Computed values

According to r2SCAN meta-GGA, BiCuS3 (Pnma) has a gap slope with pressure of -29.7 meV/GPa, a calculated gap slope with log volume of 1.16 eV, a calculated least direct gap slope with log volume of -0.22 eV and a hydrostatic bulk modulus of 39.0 GPa.
According to r2SCAN meta-GGA, an interstitial Cu atom in melt-quenched amorphous O0.6364La0.1818Hf0.1818 (mean value across sites, Fermi level pinned to the valence band edge, Cu reservoir: fcc metal) (remark: the same calculation in HSE06 failed its lab check; a learned potential made the glass) has a formation energy (charge +3) of -2.35 eV, a formation energy (charge +2) of -2.07 eV, a formation energy (charge +1) of -1.01 eV, a formation energy (charge 0) of 2.85 eV and a formation energy (charge -1) of 5.78 eV.
According to r²SCAN+rVV10, C16H17NO (Pc) has an energy above hull of 124 meV/atom, a cohesive energy of 5.00 eV/atom and a density of 1.31 g/cm³.
According to r2SCAN meta-GGA, O12SeY6 (R-3) has a formation energy of -3.24 eV/atom.
At the MACE-MPA-0 (machine-learned potential) level, Y3LuAg2O4 (Amm2) shows a volume of 18.4 Å³/atom.
According to r2SCAN meta-GGA, GeS5TaTl (P-1) has an energy above hull of 0.0 meV/atom, a cohesive energy of 4.34 eV/atom, a density of 5.23 g/cm³ and a formation energy with spin-orbit coupling of -0.731 eV/atom.
According to r²SCAN+rVV10, the α-Pt2Si(101)/tetragonal Ga2Te5(100) interface has a shortest distance across of 2.53 Å and an interface dipole of -0.48 eV.
At the r²SCAN shifted to the HSE06 gap level, Al2S3 (Cc) shows a refractive index at long wavelengths of 2.15, an electronic permittivity of 4.62, a refractive index at 589 nm of 2.22, a birefringence at long wavelengths of 0.003, a birefringence at 589 nm of 0.006 and a Abbe number of 23.
According to r²SCAN+rVV10, amorphous Zr42Hf25Ti25Ta8 oxide (remark: a learned potential made the glass) has a harmonic heat capacity (500 K) of 0.473 J/(g K) and a harmonic heat capacity (600 K) of 0.490 J/(g K).
According to r²SCAN+rVV10, CH3NH3AsO2·H2O (P2_1) (remark: without LO-TO splitting) has a highest zone-center phonon frequency of 3373 cm-1.
At the r²SCAN+rVV10 level, OsP3Ru2Ti3 (Cm) (remark: the magnetic order is undecided) shows a largest atomic moment of 0.21 μB, a magnetisation of 0.00 T, a size of the spin polarisation at Fermi level of 0.00 % and a lead of parallel spins over the best other order of -2 meV per magnetic atom.
At the r²SCAN+U+rVV10 level, Cs2CuCl4 (Pnma) shows a Curie Weiss temperature of -3.3 K.